- cubic ordered Ga0.875Al0.125As (F-43m), at 600 K: DFT (r2SCAN) 50% quantile of the κ_L-weighted phonon frequency distribution 52 cm^-1, 90% quantile of the κ_L-weighted phonon frequency distribution 110 cm^-1
- In3Se2S2 (C2/m): DFT (r2SCAN) V/N 24.0 Å3/atom